Computed values

With HISS+SOC, we obtain for SrCuSi [P-6m2] a unit cell volume (Z = 1) of 68.47 Å³.